DFT results

crystal	space group	theory	result
CsSmSe4	P4/nbm	r2SCAN+rVV10	unit cell volume (Z = 2) 358.9 Å³
monoclinic Bi4ScSi	C2/m	r2SCAN+rVV10	volume of the conventional unit cell (24 atoms) 688.1 Å³; volume per atom 28.67 Å³
half-Heusler LiMgSb	-	HSE	unit cell volume 290.5 Å³; number of formula units Z 4
ZrPb	Pnma	PET-MAD-S 1.6 (machine-learned potential)	unit cell volume 197.0 Å³; number of atoms in the cell 8; volume per atom 24.62 Å³